amorphous Sb40Ga24Te26Se10 / r2SCAN with HSE06's shift (remark: a learned potential made the glass) / RI at 1550 nm: 4.501
amorphous Ge13Se50Te37 / r2SCAN with HSE06's shift (remark: a learned potential made the glass) / RI at 1550 nm: 3.568